Calculated properties

Task: estimate the HSE06+D3 result for tetragonal O4Ru in No. 121 (at 3 GPa).
Answer: lattice constant a 4.227 Å, lattice constant c 7.792 Å, density 3.937 g/cm³, mean distance to the nearest neighbour 1.667 Å, shortest distance from Ru to its first shell of neighbours 1.667 Å and longest distance from Ru to its first shell of neighbours 1.667 Å
Measurements on O4Ru (monoclinic, C2/c) at ambient pressure find a density of 3.29 g/cm³ (relative density).